Al₂ZnCuBa₂ [P6̄m2, hexagonal]
functional: DFT-PBEsol
cell volume (Z = 1): 165.4 Å³
volume per atom: 27.57 Å³

MnPbRbBr₅ [C2/c, monoclinic]
functional: r2SCAN+U+rVV10
volume of the conventional unit cell (32 atoms): 1175 Å³

Ti₄AlN₃ MAX phase
functional: vdW-DF-cx
volume of the conventional unit cell: 177.9 Å³
number of atoms in the cell: 16
volume per atom: 11.12 Å³

Mg₂SiGeO₆ [R3, rhombohedral]
functional: DFT-PBE
cell volume (hexagonal axes): 284.6 Å³
number of formula units Z: 3

Zn₂Ag₅ [P1̄, triclinic]
functional: DFT-PBEsol
volume of the conventional unit cell (7 atoms): 111.2 Å³

MoVHf [Imma, orthorhombic]
functional: DFT-r2SCAN
unit cell volume (12 atoms): 203.6 Å³
volume per atom: 16.97 Å³

Ir4Cd2B3 [Pmm2]
functional: r2SCAN+rVV10
unit cell volume: 117.2 Å³
number of atoms in the cell: 9
volume per atom: 13.02 Å³

Al₃AgNi₂Y₃ [P6̄2m, hexagonal]
functional: SevenNet-0 (machine-learned potential)
unit-cell volume: 173.2 Å³
number of formula units Z: 1

MoNbSi [Fmmm, orthorhombic]
functional: DFT-PBEsol
conventional cell volume: 361.2 Å³
number of formula units Z: 8
volume per atom: 15.05 Å³

AlZr₃Te [Cmcm, orthorhombic]
functional: r2SCAN+SOC
volume of the conventional unit cell (20 atoms): 490.0 Å³

RhMo₂Ta₃ [P4/mmm, tetragonal]
functional: DFT-PBEsol
volume of the conventional unit cell (Z = 1): 96.88 Å³

delta′-LiAl3 [Pm-3m]
functional: MS2
cell volume (Z = 1): 63.48 Å³

Zn₂Hf₃ [P4/mmm, tetragonal]
functional: DFT-PBEsol
cell volume V: 182.0 Å³
number of atoms in the cell: 10

Na₃PAs₂Br₂ [Fmm2, orthorhombic]
functional: PET-OMAD-S (machine-learned potential)
unit-cell volume: 931.5 Å³
number of atoms in the cell: 32

CrPt4Ga2 [Pnma]
functional: DFT-r2SCAN
unit cell volume: 414.7 Å³
number of formula units Z: 4

YAlN2 [P3m1]
functional: PET-OMat-S (machine-learned potential)
volume of the conventional unit cell: 57.97 Å³
number of atoms in the cell: 4